Computed values

1. ordered In<sub>0.25</sub>Ga<sub>0.75</sub>P<sub>0.25</sub>Sb<sub>0.75</sub> (P3m1, no. 156), -1% uniaxial deformation along [1-100]: r2SCAN mean transverse strain 0.245 %
2. Ga2Al2N3P (P3m1), +2.4% uniaxial strain along [1-100]: PBEsol mean transverse strain -0.606 %
3. Na2SnTeO6 (R3), +1% uniaxial strain along [0001]: r2SCAN mean transverse strain -0.088 %
4. Y<sub>5</sub>Ti<sub>3</sub>N<sub>8</sub> (R-3m, no. 166), +0.8% uniaxial deformation along [1-100]: r2SCAN mean transverse strain -0.165 %
5. TaCo<sub>6</sub>Cu (P4/mmm, no. 123), +3% uniaxial deformation along [001]: PBEsol mean transverse strain -1.056 %
6. ordered AlP<sub>0.5</sub>As<sub>0.375</sub>Sb<sub>0.125</sub> (P3m1, no. 156), -0.75% uniaxial deformation along [11-20]: r2SCAN mean transverse strain 0.175 %
7. Fe6SnSi (P4/mmm), +1.2% uniaxial strain along [110]: PBEsol mean transverse strain -0.529 %
8. Cs2InH5 (P4/mmm), -1% uniaxial strain along [110]: HSE06 mean transverse strain 0.301 %
9. ZrMo<sub>2</sub>O<sub>8</sub> (P-3m1, no. 164), -1% uniaxial deformation along [11-20]: rev-vdW-DF2 mean transverse strain 0.312 %